Formula	Symmetry	Theory	Shortest Cr nearest-neighbour distance [angstrom]	Largest Cr–ligand distance in the first coordination shell [angstrom]
Mo5Cr	C2/m, no. 12	r2SCAN	2.659	2.670